r2SCAN predicts that Sc$_5$InN$_6$ (P4/mmm, tetragonal) has a unit cell volume of 140.2 Å³ and a number of formula units Z of 1.

PBEsol predicts that GeSi$_9$ (Imm2, orthorhombic) has a unit cell volume of 406.0 Å³ and a number of atoms in the cell of 20.

MACE-MPA-0 (machine-learned potential) gives SnGeSi$_2$S$_8$ (P3, trigonal) a volume of the unit cell of 399.5 Å³, a number of formula units Z of 1 and a volume per atom of 33.29 Å³.

revPBE predicts that CaCl$_2$ (Fm$\bar{3}$m, cubic) has a volume of the conventional unit cell (12 atoms) of 320.0 Å³ and a volume per atom of 26.66 Å³.

r2SCAN predicts that Nb$_5$WMo$_4$ (P4/mmm, tetragonal) has a unit-cell volume of 167.1 Å³ and a number of atoms in the cell of 10.

r2SCAN+rVV10 gives imiterite Ag$_2$HgS$_2$ a unit cell volume (Z = 2) of 202.5 Å³.

r2SCAN predicts that Pt$_3$Bi$_2$Sb$_2$ (P2$_1$/c, monoclinic) has a cell volume of 335.0 Å³, a number of atoms in the cell of 14 and a volume per atom of 23.93 Å³.

r2SCAN predicts that pyrochlore Tb$_2$Sn$_2$O$_7$ has a volume of the conventional unit cell of 1130 Å³ and a number of formula units Z of 8.

r2SCAN gives LaAlO$_3$ (P6$_3$/mmc, hexagonal) a unit cell volume (10 atoms) of 135.6 Å³.

r2SCAN gives orthorhombic WP a volume of the conventional unit cell (8 atoms) of 116.3 Å³.

PBE predicts that YBi$_2$O$_4$Cl (P4/mmm, tetragonal) has a unit cell volume of 137.7 Å³ and a number of atoms in the cell of 8.

r2SCAN gives TcNi (I4$_1$/amd, tetragonal) a volume of the unit cell of 98.88 Å³ and a number of atoms in the cell of 8.

HSE06 predicts that Al$_4$Te$_3$S$_3$ (Cm, monoclinic) has a unit cell volume of 561.1 Å³ and a number of formula units Z of 2.

PBEsol predicts that Cr2ZnN (P63/mmc) has a conventional cell volume of 84.88 Å³ and a number of formula units Z of 2.

r2SCAN predicts that Y$_3$Sc$_2$Al$_3$O$_{12}$ garnet has a unit cell volume (Z = 8) of 1875 Å³.

PET-MAD-S 1.6 (machine-learned potential) gives rhombohedral Sb (R-3m) a unit cell volume (hexagonal axes, 6 atoms) of 190.2 Å³.

r2SCAN+rVV10 predicts that Rb$_2$PuHfTe$_4$ (P2/m, monoclinic) has a unit cell volume of 283.1 Å³ and a number of formula units Z of 1.

r2SCAN predicts that CsMgH$_3$ (Pm$\bar{3}$m, cubic) has a unit cell volume of 76.30 Å³, a number of atoms in the cell of 5 and a volume per atom of 15.26 Å³.

r2SCAN gives Sc$_4$Ru$_3$Ir (I4/mmm, tetragonal) a volume of the conventional unit cell of 261.1 Å³ and a number of atoms in the cell of 16.

PBEsol gives YPd4Sb2 (P42/mnm) a unit cell volume of 261.2 Å³ and a number of atoms in the cell of 14.

PBE+U predicts that PrSm$_2$NiO$_6$ (Cmc2$_1$, orthorhombic) has a cell volume V of 591.2 Å³ and a number of formula units Z of 4.

r2SCAN+U predicts that SrMnIrO6 (P312) has a volume of the unit cell of 120.0 Å³ and a number of atoms in the cell of 9.

PBEsol gives PdNi2 (Immm) a volume of the unit cell (6 atoms) of 71.36 Å³.

r2SCAN+rVV10 gives In$_4$BrCl$_3$ (Pmn2$_1$, orthorhombic) a unit cell volume of 484.5 Å³ and a number of formula units Z of 2.

r2SCAN+rVV10 gives La$_3$GaTe$_2$ (Fddd, orthorhombic) a cell volume V (96 atoms) of 3184 Å³.

PBEsol predicts that WB$_4$ (P6$_3$/mmc, hexagonal) has a conventional cell volume of 81.86 Å³ and a number of formula units Z of 2.

rVV10 predicts that TiAs$_2$O$_6$H$_2$ (P$\bar{3}$, trigonal) has a volume of the conventional unit cell of 132.9 Å³ and a number of atoms in the cell of 11.

PBE gives TlYO$_2$ (P6$_3$/mmc, hexagonal) a conventional cell volume (8 atoms) of 138.0 Å³.

SevenNet-l3i5 (machine-learned potential) predicts that CuRh2Pt (I-4m2) has a unit cell volume of 113.5 Å³ and a number of formula units Z of 2.

SevenNet-0 (machine-learned potential) gives RhPtNiAl$_3$ (P4mm, tetragonal) a volume of the unit cell of 81.09 Å³ and a number of atoms in the cell of 6.

PBEsol gives BaK$_2$GeSSe$_3$ (P1, triclinic) a conventional cell volume (Z = 1) of 231.9 Å³.

BEEF-vdW gives Cu$_3$Ag (Pmmn, orthorhombic) a unit-cell volume (8 atoms) of 111.7 Å³.